First-principles data

Q: What does DFT-r2SCAN give for AgAlCa4 (P4/mmm)?
A: The permittivity at 633 nm (ε1) is -9.1 and the permittivity at 633 nm (ε2) is 6.4.

Task: estimate the r2SCAN+rVV10 result for Ni(111) on TaN(110) (rock salt structure).
Answer: spacing 2.01 Å